Simulation summary

| Formula | Symmetry | Method | Result |
|---|---|---|---|
| Ta₁₄NbRh | Cmmm | r2SCAN | colour CIELAB (L*) 78; colour CIELAB (a*) 2; colour CIELAB (b*) 4; colour CIELAB (C*) 5 |
| MgCdAlSi₂N₅ | P2₁ | HSE06 | net magnetic moment 0.00 μB per atom |
| Cs₂Na₁₂S₇ | P-3 | r2SCAN | hole mass (along c) 0.60 m_e |
| Tb₂Ni₂Sn | P4/mbm | r2SCAN | elastic constant (C11) 139 GPa; elastic constant (C12) 65.5 GPa; elastic constant (C13) 77.7 GPa; elastic constant (C33) 118 GPa; elastic constant (C44) 46.3 GPa; elastic constant (C66) 42.3 GPa |
| La₃AgSiSe₇ | P6₃ | r2SCAN | rms displacement along one axis at 0 K (Ag) 0.046 Å; rms displacement along one axis at 0 K (La) 0.038 Å; rms displacement along one axis at 0 K (Si) 0.048 Å; rms displacement along one axis at 0 K (Se) 0.043 Å |
| RhPtIn2 | P4/mmm | r2SCAN | formation energy -0.49 eV per atom |
| EuCm(PO4)2 | I-4m2 | HSE06 | computed least direct gap 2.89 eV |
| Ba₄Mn₃CmO₁₂ | C2/m | r2SCAN+U | energy above hull 0.0 meV/atom; density 6.86 g/cm³; net moment 0.00 μB per formula unit; formation energy with spin-orbit coupling -2.709 eV/atom |